Calculated properties

## antifluorite dilithium telluride
PBEsol results
lowest zone-centre optic mode frequency (negative when imaginary): 258.5 cm-1

## hexagonal WC [P-6m2], +1% biaxial strain in the (0001) plane
PBE results
lowest zone-centre optic mode frequency (negative when imaginary): 563.1 cm-1

## SbAuPdSn [P3m1]
PBEsol results
lowest zone-centre optic mode frequency (negative when imaginary): 66.23 cm-1
phonon-limited in-plane resistivity ρ$_{ab}$ at room temperature: 12.82 uOhm cm
ρ$_c$ (phonon-limited, 300 K): 20.52 uOhm cm
EPC constant λ: 0.502
electron mean free path (EMFP) at room temperature: 8.375 nm

## KLi$_2$Sb [Fm$\bar{3}$m]
PBEsol results
lowest zone-centre optic mode frequency (negative when imaginary): 123.3 cm-1
⟨ε$_∞$⟩: 8.286
static refractive index n(0) averaged over directions: 2.879
Δn (n$_e$ − n$_o$): 0.000